According to r2SCAN+rVV10 shifted to the HSE06 gap, trigonal RbNaPH (No. 156) has a computed absorption onset relative to the band gap of 0.27 eV, a threshold energy for direct absorption of 10 per micrometer of 3.03 eV, a linear absorption coefficient (direct transitions, 589 nm) of 0.00 per μm and an ideal PCE at 0.5 μm absorber thickness (direct transitions only) of 16.1 %.
According to r2SCAN shifted to the HSE06 gap, triclinic K2PtPu3O12 (No. 1) has a computed absorption onset relative to the band gap of 0.14 eV, a threshold energy for direct absorption of 10 per micrometer of 2.68 eV, a linear absorption coefficient (direct transitions, 589 nm) of 0.00 per μm and an ideal PCE at 0.5 μm absorber thickness (direct transitions only) of 16.0 %.
According to r2SCAN+rVV10 shifted to the HSE06 gap, monoclinic C11H11N3O3 (No. 4) has a computed absorption onset relative to the band gap of 0.00 eV, a threshold energy for direct absorption of 10 per micrometer of 2.74 eV, a linear absorption coefficient (direct transitions, 589 nm) of 0.00 per μm and an ideal PCE at 0.5 μm absorber thickness (direct transitions only) of 7.6 %.
According to r2SCAN+rVV10 shifted to the HSE06 gap, orthorhombic ordered Ba0.75Sr0.25Po (No. 65) has a computed absorption onset relative to the band gap of 0.48 eV, a threshold energy for direct absorption of 10 per micrometer of 2.77 eV, a linear absorption coefficient (direct transitions, 589 nm) of 0.020 per μm and an ideal PCE at 0.5 μm absorber thickness (direct transitions only) of 10.0 %.